{"compound": "rhombohedral BeNa2GeCl6", "space_group": "R3", "method": "r2SCAN", "rms displacement along one axis (Be, 0 K) [pm]": 7.9, "rms displacement along one axis (Be, 300 K) [pm]": 16.0, "rms displacement along one axis (Na, 0 K) [pm]": 7.9, "rms displacement along one axis (Na, 300 K) [pm]": 17.8, "rms displacement along one axis (Cl, 0 K) [pm]": 7.0, "rms displacement along one axis (Cl, 300 K) [pm]": 18.0}
{"compound": "corundum-type gallium sesquioxide", "method": "r2SCAN", "rms displacement along one axis (O, 0 K) [pm]": 5.0, "rms displacement along one axis (O, 300 K) [pm]": 6.4, "rms displacement along one axis (Ga, 0 K) [pm]": 3.5, "rms displacement along one axis (Ga, 300 K) [pm]": 5.9}
{"compound": "tetragonal Zn2GeSiP4", "space_group": "I-4", "method": "r2SCAN", "rms displacement along one axis (Si, 0 K) [pm]": 4.7, "rms displacement along one axis (Si, 300 K) [pm]": 7.5, "rms displacement along one axis (P, 0 K) [pm]": 4.7, "rms displacement along one axis (P, 300 K) [pm]": 7.7, "rms displacement along one axis (Zn, 0 K) [pm]": 4.5, "rms displacement along one axis (Zn, 300 K) [pm]": 9.1}
{"compound": "cubic Sc4C3", "space_group": "I-43d", "method": "r2SCAN", "rms displacement along one axis (C, 0 K) [pm]": 6.1, "rms displacement along one axis (C, 300 K) [pm]": 8.3, "rms displacement along one axis (Sc, 0 K) [pm]": 4.1, "rms displacement along one axis (Sc, 300 K) [pm]": 6.6}
{"compound": "tetragonal AlCu2BS4", "space_group": "I-4", "method": "r2SCAN", "rms displacement along one axis (Cu, 0 K) [pm]": 5.0, "rms displacement along one axis (Cu, 300 K) [pm]": 10.8}
{"compound": "cubic ordered Mg0.25Zn0.75S", "space_group": "P-43m", "method": "r2SCAN", "rms displacement along one axis (Mg, 0 K) [pm]": 5.8, "rms displacement along one axis (Mg, 300 K) [pm]": 10.3, "rms displacement along one axis (S, 0 K) [pm]": 5.0, "rms displacement along one axis (S, 300 K) [pm]": 9.1, "rms displacement along one axis (Zn, 0 K) [pm]": 4.7, "rms displacement along one axis (Zn, 300 K) [pm]": 10.3}